Simulation summary

compound & space group & method & remark & result \\
\hline
BeGeN$_2$ & R3m, rhombohedral & r2SCAN+rVV10 & - & magnetic moment per formula unit 0.00 μB \\
Sr$_3$LaCo$_2$O$_8$ & Cm, monoclinic & r2SCAN+U & - & total spin moment 0.00 μB per formula unit \\
K$_4$U$_3$NpO$_{12}$ & Im$\bar{3}$m, cubic & r2SCAN+U & - & net magnetic moment 0.00 μB per formula unit \\
Cu$_8$Ga$_7$AsO$_{16}$ & C2/m, monoclinic & r2SCANh & - & total spin moment 0.00 μB per formula unit \\
Mo$_2$Ru & I4/mmm, tetragonal & r²SCAN & the magnetic order is undecided & total moment μ$_{tot}$ 0.00 μB per formula unit \\
WCo$_8$ & I4/mmm, tetragonal & HSE & - & magnetic moment per formula unit 12.37 μB \\
PaIr$_3$ & Pm$\bar{3}$m, cubic & GGA-PBEsol & - & total spin moment 0.00 μB per formula unit \\
MoHfSe4 & P4/mmm, No. 123 & GGA-PBE & another spin order may be lower & total moment μ$_{tot}$ 2.10 μB per formula unit \\
half-Heusler MnPtSn & - & B3LYP & - & total spin moment 4.43 μB/formula unit \\
V$_3$Ga$_2$Al$_7$ & Fmmm, orthorhombic & r²SCAN & - & net moment 0.00 μB/formula unit \\
Mn2YO6 & P-31m, No. 162 & TASK & - & net moment m per formula unit 5.00 μ_B \\
TiIn$_3$O$_6$ & R3, rhombohedral & LDA & - & net moment per formula unit 0.00 μB \\
BaMgCo$_2$N$_2$ & P4$_2$/mcm, tetragonal & r²SCAN & - & magnetic moment 0.00 μB per formula unit \\
K2Cu2Te5 & Cmcm & r²SCAN & - & net moment m per formula unit 0.00 μ_B \\
WCr$_2$Pt$_8$ & Immm, orthorhombic & r²SCAN & - & magnetic moment 0.00 μB per formula unit \\
NdZnAsO & P4/nmm, tetragonal & r²SCAN & 4f moments left out & magnetic moment 0.00 μB/formula unit \\